Computed values

Task: estimate the DFT-HSE06 result for ZrSrN2 in #166.
Answer: net magnetic moment 0.00 μB per atom

Q: What does DFT-r2SCAN give for Fe4MnSi3 in #38?
A: The site moments (Mn) is 3.17 μB.

Q: What does r²SCAN+rVV10 shifted to the HSE06 gap give for Cs2Cd2SnTe4 in C2/m?
A: The refractive index at 589 nm (at 8° from c) is 3.02, the refractive index at 589 nm (along b) is 3.25 and the refractive index at 589 nm (nearly perpendicular to the bc plane) is 3.39.

Q: What does DFT-r2SCAN give for Pt2CoV in #123?
A: The resistivity times mean free path along worst axis is 11.4 ×10⁻¹⁶ Ω m² and the spin polarisation of current is 46 %.

Q: What does r²SCAN+U give for Cr2Ba3O7 in #2?
A: The formation energy is -2.64 eV per atom.

Task: estimate the DFT-r2SCAN result for Pd2InSi in P21/c.
Answer: plasma frequency 3.79 eV, rms Fermi velocity 6.34 ×10⁵ m/s, resistivity times mean free path 22.8 ×10⁻¹⁶ Ω m², lowest plasma frequency 3.24 eV, highest plasma frequency 4.41 eV and resistivity times mean free path along best axis 17.6 ×10⁻¹⁶ Ω m²

Task: estimate the DFT-r2SCAN result for a (10-10)-oriented surface of Mn3Si in #194.
Answer: work function 4.42 eV

Task: estimate the DFT-r2SCAN result for Rh2Mg4La in #136.
Answer: field gradient Vzz (La) 3.46 ×10²¹ V/m², field gradient's asymmetry (La) 0.10, quadrupole coupling size (La) 17.2 MHz, highest NQR line (La) 3.68 MHz, field gradient Vzz (Mg) 1.78 ×10²¹ V/m² and field gradient's asymmetry (Mg) 0.84

Task: estimate the DFT (LDA) result for Cs2IF in #123.
Answer: volume 42.6 Å³ per atom

Q: What does r²SCAN+rVV10 shifted to the HSE06 gap give for CuBiKBr6 in #5?
A: The calculated onset above band gap is 0.12 eV, the onset of direct absorption at 10 per μm is 3.91 eV, the direct absorption at 589 nm is 3.5 per μm and the efficiency of an ideal solar cell 0.5 μm thick by direct absorption is 19.2 %.

Q: What does r²SCAN+rVV10 give for AgAuSe4 in P21/m?
A: The bulk over shear modulus is 2.09, the longitudinal sound speed is 2.92 km/s, the transverse sound speed is 1.58 km/s, the mean sound speed is 1.76 km/s, the Debye temperature is 183 K and the minimum lattice thermal conductivity is 0.41 W/(m K).

Q: What does DFT-r2SCAN give for SbO2F in #9?
A: The electron mass (at 25° from the normal to the ab plane) is 0.41 m_e, the electron mass (along b) is 0.51 m_e and the electron mass (at 4° from [10−1]) is 0.57 m_e.